{"formula": "ruthenium tetraboride", "sg": "Pmmn, orthorhombic", "xc": "DFT-r2SCAN", "conventional cell volume (Z = 2) [Å³]": 80.80}
{"formula": "Ag1 Au1 Cu1 Te4 V1", "sg": "P222, orthorhombic", "xc": "DFT-HSE06", "unit-cell volume [Å³]": 244.2, "number of atoms in the cell": 8, "volume per atom [Å³]": 30.53}
{"formula": "Be8 Hf1 Pt2", "sg": "R3m, rhombohedral", "xc": "DFT-PBEsol", "volume of the conventional unit cell (hexagonal axes) [Å³]": 358.7, "number of formula units Z": 3}
{"formula": "dirubidium carbonate", "sg": "P21/c, monoclinic", "xc": "r2SCAN+rVV10", "unit cell volume (24 atoms) [Å³]": 413.0, "volume per atom [Å³]": 17.21}
{"formula": "In1 Zr3", "sg": "Pmmm, orthorhombic", "xc": "r2SCAN-L", "unit cell volume [Å³]": 90.80, "number of atoms in the cell": 4, "volume per atom [Å³]": 22.70}
{"formula": "RuGeS", "sg": "Pmn21", "xc": "PET-OMat-S (machine-learned potential)", "unit cell volume [Å³]": 97.11, "number of formula units Z": 2}
{"formula": "Cu4 Pt1 Zr1", "sg": "F-43m, cubic", "xc": "DFT-r2SCAN", "unit cell volume (24 atoms) [Å³]": 321.8}
{"formula": "Al1 B1 N2", "sg": "Pmc21, orthorhombic", "xc": "PET-OMat-S (machine-learned potential)", "volume of the unit cell [Å³]": 65.47, "number of formula units Z": 2}
{"formula": "Nb3TiSi2Sn2", "sg": "P-6m2", "xc": "MACE-MPA-0 (machine-learned potential)", "unit cell volume [Å³]": 302.5, "number of atoms in the cell": 16}
{"formula": "SbOBr", "sg": "P21/m", "xc": "DFT-r2SCAN", "conventional cell volume (6 atoms) [Å³]": 158.0, "volume per atom [Å³]": 26.33}
{"formula": "Al1 C2 N3 Te1", "sg": "Pmmn, orthorhombic", "xc": "r2SCAN+D4", "cell volume V (Z = 2) [Å³]": 268.1}
{"formula": "Ac2 I1 K3 Te4", "sg": "Cm, monoclinic", "xc": "r2SCAN+rVV10", "cell volume (40 atoms) [Å³]": 1794}
{"formula": "Mo2 Nb1 W2", "sg": "C2/m, monoclinic", "xc": "DFT-PBE", "unit-cell volume (10 atoms) [Å³]": 163.4}
{"formula": "Cu4 In2 Mg1 Ti1", "sg": "P4/mmm, tetragonal", "xc": "DFT-HSE06", "cell volume V [Å³]": 124.4, "number of atoms in the cell": 8}
{"formula": "β′-Mg9Si5", "xc": "DFT-r2SCAN", "conventional cell volume (Z = 2) [Å³]": 542.6, "volume per atom [Å³]": 19.38}
{"formula": "Au2 V1 Zr5", "sg": "P-4m2, tetragonal", "xc": "DFT-r2SCAN", "unit cell volume [Å³]": 160.0, "number of formula units Z": 1}
{"formula": "Mg1 Mo2 N4 Zn1", "sg": "P-3m1, trigonal", "xc": "AM05", "volume of the conventional unit cell [Å³]": 78.34, "number of formula units Z": 1, "volume per atom [Å³]": 9.793}
{"formula": "Hf4 Pd3 Se1", "sg": "Im-3m, cubic", "xc": "DFT-PBEsol", "conventional cell volume (16 atoms) [Å³]": 284.3}
{"formula": "Sr3Ge2O7", "sg": "I4/mmm", "xc": "DFT-r2SCAN", "cell volume [Å³]": 291.4, "number of formula units Z": 2}
{"formula": "As1 Ga1 O3", "sg": "R3m, rhombohedral", "xc": "DFT-r2SCAN", "conventional cell volume (hexagonal axes) [Å³]": 187.5, "number of atoms in the cell": 15}
{"formula": "Th2S3-type titanium sesquioxide", "xc": "SevenNet-l3i5 (machine-learned potential)", "volume of the conventional unit cell (Z = 4) [Å³]": 184.0}
{"formula": "Cd2 S1 Te1", "sg": "P3m1, trigonal", "xc": "DFT-PBEsol", "cell volume V [Å³]": 116.8, "number of formula units Z": 1, "volume per atom [Å³]": 29.21}
{"formula": "Nb1 Ni1 Rh1", "sg": "I4mm, tetragonal", "xc": "OFR2", "cell volume V (Z = 2) [Å³]": 83.77}
{"formula": "C1 Co2 Sc1 Si1", "sg": "Cmcm, orthorhombic", "xc": "DFT-r2SCAN", "conventional cell volume (20 atoms) [Å³]": 237.4}
{"formula": "Al3 Ni1 Pt1", "sg": "C2/m, monoclinic", "xc": "DFT-r2SCAN", "unit cell volume [Å³]": 295.6, "number of atoms in the cell": 20, "volume per atom [Å³]": 14.78}
{"formula": "rocksalt titanium mononitride", "sg": "Fm-3m, cubic", "xc": "DFT-r2SCAN", "unit cell volume (8 atoms) [Å³]": 75.82}
{"formula": "pyrophanite (MnTiO3)", "sg": "R-3", "xc": "HSE06+D3", "remark": "D3 may have made this false", "cell volume (hexagonal axes) [Å³]": 317.7, "number of atoms in the cell": 30, "volume per atom [Å³]": 10.59}
{"formula": "Ca3 In1 Mg2", "sg": "P-3m1, trigonal", "xc": "DFT-r2SCAN", "cell volume V [Å³]": 356.6, "number of formula units Z": 2}
{"formula": "Th3P4-type trizirconium tetranitride", "xc": "DFT-PBE", "unit cell volume (28 atoms) [Å³]": 311.9}
{"formula": "Ca1 Mo1 O5 Zn1", "sg": "C2/m, monoclinic", "xc": "DFT-r2SCAN", "cell volume [Å³]": 538.6, "number of formula units Z": 4, "volume per atom [Å³]": 16.83}
{"formula": "LaCr2Si2C", "sg": "P4/mmm", "xc": "MACE-MPA-0 (machine-learned potential)", "volume of the conventional unit cell [Å³]": 87.91, "number of formula units Z": 1}
{"formula": "Ga1 Se2 Y3", "sg": "C2/c, monoclinic", "xc": "PET-OMat-S (machine-learned potential)", "unit cell volume [Å³]": 594.5, "number of formula units Z": 4}